DFT results

With r²SCAN, we obtain for Y4GePSe2 (space group P2/m) a stiffness matrix element C46 of 17.4 GPa. With r²SCAN, we obtain for Zr₃Rh₂Au₃ intermetallic (space group P-62m, No. 189) a stiffness matrix element C11 of 251 GPa, a stiffness matrix element C12 of 122 GPa, a stiffness matrix element C13 of 116 GPa, a stiffness matrix element C33 of 203 GPa and a stiffness matrix element C44 of 62.2 GPa.